Simulation summary

## triclinic Nd₂Tb₄O₈(O₂) (space group P1̄, no. 2)
r2SCAN meta-GGA results
remark: 4f moments left out
net magnetic moment: 0.00 μB/formula unit

## rhombohedral Co₄ZnGe₃ (space group R3, no. 146)
r2SCAN meta-GGA results
remark: another spin order may be lower
net magnetic moment: 2.36 μB/formula unit

## orthorhombic BaTe₂O₆ (space group Cmcm, no. 63)
HSE06+D3 results
net magnetic moment: 0.00 μB/formula unit

## monoclinic Ag₁₆Hg₈MoSi₇O₃₂ (space group P2, no. 3)
r2SCAN meta-GGA results
net magnetic moment: 0.00 μB/formula unit

## tetragonal Zr₃Co₂Au (space group P4/mmm, no. 123)
DFT-LDA results
net magnetic moment: 0.00 μB/formula unit

## rhombohedral ScZrC₂ (space group R3̄m, no. 166)
r2SCAN meta-GGA results
net magnetic moment: 0.00 μB/formula unit

## hexagonal Mg₈ZnN₆ (space group P6₃/mcm, no. 193)
r2SCAN meta-GGA results
net magnetic moment: 0.00 μB/formula unit

## monoclinic Na₃Fe₂PdO₆ (space group C2/m, no. 12)
r²SCAN+U results
net magnetic moment: 0.00 μB/formula unit

## BiAsO4 (space group P21/m)
r²SCAN+D4 results
net magnetic moment: 0.00 μB/formula unit

## LaCrSe3 (space group R-3)
r2SCAN meta-GGA results
net magnetic moment: 0.00 μB/formula unit

## CrF3 (space group R-3c)
r²SCAN+rVV10 results
net magnetic moment: 0.00 μB/formula unit

## cubic Sr₂CrSbO₆ (space group Fm3̄m, no. 225)
r²SCAN+U results
net magnetic moment: 0.00 μB/formula unit

## Ti2Co2Ag (space group Immm)
r²SCAN+rVV10 results
remark: another spin order may be lower
net magnetic moment: 0.64 μB/formula unit

## Lu3MnFeSb3O14 (space group R-3m)
r2SCAN meta-GGA results
remark: not the ground state
net magnetic moment: 9.00 μB/formula unit

## orthorhombic ScMoCo₂SiAs (space group Pmn2₁, no. 31)
r²SCAN+rVV10 results
remark: the magnetic order is undecided
net magnetic moment: 0.00 μB/formula unit

## cubic Rb₂CoF₆ (space group Fm3̄m, no. 225)
SCAN results
net magnetic moment: 5.00 μB/formula unit